Calculated properties

- Rb₃Bi (space group P6₃/mmc): PET-OMat-S (machine-learned potential) unit cell volume (Z = 2) 431.7 Å³
- MnAu3 (space group I4/mmm): r²SCAN (remark: not the ground state) cell volume V 272.5 Å³, number of atoms in the cell 16